Calculated properties

LiMg<sub>4</sub>Ru<sub>2</sub>H<sub>13</sub> (P6<sub>3</sub>/mmc) by r²SCAN => E_above_hull 0.0 meV/atom, cohesive energy E<sub>c</sub> 2.98 eV per atom, mass density 3.07 g cm⁻³
HgGeBr<sub>2</sub> (R3m) by r2SCAN+rVV10 => E_above_hull 122 meV/atom, cohesive energy E<sub>c</sub> 2.28 eV per atom, mass density 5.85 g cm⁻³, ΔE<sub>f</sub> with SOC -0.311 eV per atom
Cs<sub>2</sub>TlI<sub>3</sub> (Immm) by r2SCAN+rVV10 => E_above_hull 51 meV/atom, cohesive energy E<sub>c</sub> 2.77 eV per atom, mass density 4.59 g cm⁻³, ΔE<sub>f</sub> with SOC -1.355 eV per atom
UCe2Rb2Se6 (C2/m) by r2SCAN+rVV10 => E_above_hull 25 meV/atom, cohesive energy E<sub>c</sub> 4.83 eV per atom, mass density 5.02 g cm⁻³, ΔE<sub>f</sub> with SOC -1.866 eV per atom